Simulation summary

formula	space group	functional	remark	result
NaTbSnCl₆	P3̄1c	r2SCAN+rVV10	-	unit cell volume 496.8 Å³; number of formula units Z 2
Mn₆SSeTe₄	P3m1	PBEsol	-	unit cell volume 332.3 Å³; number of atoms in the cell 12
W₂Mo	Cmmm	EAM (force field)	-	unit cell volume 190.5 Å³; number of atoms in the cell 12
Bi₃SbSeTe₅	Pm	PBE+D3(BJ)	-	unit cell volume 322.4 Å³; number of formula units Z 1; volume per atom 32.24 Å³
Ba₅SrCa₂	Cmcm	r2SCAN	-	unit cell volume 1935 Å³; number of formula units Z 4
MgZr2Au3	P4/mmm	EAM (force field)	doubtful: it relaxed to a cell whose proportions differ from the given one's by over 8%	unit cell volume (Z = 1) 123.5 Å³; volume per atom 20.58 Å³
RbYHgS₃	P2₁/m	r2SCAN+rVV10	-	unit cell volume (12 atoms) 334.7 Å³; volume per atom 27.89 Å³
InAu₂Sn	F4̄3m	PBE	-	unit cell volume (Z = 4) 356.3 Å³
ScGeBi3Se7	P3m1	rev-vdW-DF2	-	unit cell volume 323.2 Å³; number of atoms in the cell 12
TiNiGe	Pnma	MACE-MPA-0 (machine-learned potential)	-	unit cell volume (Z = 4) 169.4 Å³; volume per atom 14.12 Å³
CaLaY₂Te₄	P2/m	rev-vdW-DF2	-	unit cell volume (Z = 1) 248.1 Å³; volume per atom 31.01 Å³
Fe₂RhPd	I4/mmm	r2SCAN	-	unit cell volume 108.6 Å³; number of formula units Z 2
KVHCl₂	Cmcm	r2SCAN+rVV10	-	unit cell volume (Z = 4) 406.8 Å³; volume per atom 20.34 Å³
Cu2AgAuGa4O8	C2/m	MACE-MPA-0 (machine-learned potential)	-	unit cell volume 385.0 Å³; number of formula units Z 2
Pb₂HgSnSe₄	R3̄m	PET-OMat-S (machine-learned potential)	-	unit cell volume (hexagonal axes, Z = 3) 672.2 Å³
LaIr2O6	P-31m	r2SCAN	-	unit cell volume (9 atoms) 122.7 Å³; volume per atom 13.63 Å³